DFT results

DFT-r2SCAN predicts that MnFeAl in P4/nmm has a G of 58 GPa and a modulus of elasticity of 148 GPa.
DFT-r2SCAN gives Ba3MgAg2 in P4/mmm a G of 11.7 GPa, a modulus of elasticity of 29.8 GPa, a Poisson's ratio of 0.27, a density of 4.95 g cm⁻³, a K of 22.0 GPa and a universal elastic anisotropy index of 0.14.